Simulation summary

DFT (r2SCAN) run on Ir3CuZn4 (space group Cmcm) finished: conventional cell volume = 428.6 Å³, number of formula units Z = 4
DFT (PBEsol) run on CaSb2SnO6 (space group R3, #146) finished: conventional cell volume (hexagonal axes) = 470.6 Å³, number of formula units Z = 3, volume per atom = 15.69 Å³
r2SCAN+U run on CrRb2O3 (space group Cmcm, #63) finished: conventional cell volume (Z = 4) = 476.9 Å³, volume per atom = 19.87 Å³
DFT (PBEsol) run on Pb4Al4Sc3Y (space group Cm, #8) finished: conventional cell volume (24 atoms) = 539.0 Å³
r2SCANh run on Sc17Cu18LaO36 (space group P-3m1, #164) finished: conventional cell volume = 932.4 Å³, number of atoms in the cell = 72, volume per atom = 12.95 Å³
DFT (PBEsol) run on spinel cadmium indate finished: conventional cell volume (56 atoms) = 776.4 Å³, volume per atom = 13.86 Å³
HSE12s run on ordered Ba0.5Sr0.5F (space group R-3m, #166) finished: conventional cell volume (hexagonal axes, 12 atoms) = 340.5 Å³
r2SCAN+D4 run on GaBiO3 (space group P4mm, #99) finished: conventional cell volume (Z = 1) = 63.30 Å³